compound; symmetry; case; functional; remark; result; observed
Nb₃VSe₆; P6₃22; -; r²SCAN + spin-orbit coupling; -; "orbital moment μL of V for spins parallel to the c axis -0.019 μB; orbital moment per V atom (M ∥ a) -0.015 μB"; -
Pt(NO₃)₂; P2₁/c; -; r²SCAN+rVV10; -; "energy above the convex hull 80 meV/atom; crystal binding energy relative to isolated atoms 3.94 eV per atom; crystal density 4.95 g/cm3; formation energy E_f calculated with spin–orbit coupling (SOC) -0.294 eV per atom"; -
MoTe2; P-6m2; sheet, 4 layers; PBEsol; -; VBM depth below vacuum 4.96 eV; MoTe2 (P63/mmc): surface ionisation energy 4.9 eV ((0001) face, photoemission)
Ca2Sn3O8; P63mc; -; r2SCAN; signs depend on the cell's orientation; "Pockels tensor component r33 2.38 pm/V; Pockels tensor component r13 -0.28 pm/V; Pockels tensor component r51 -0.22 pm/V"; -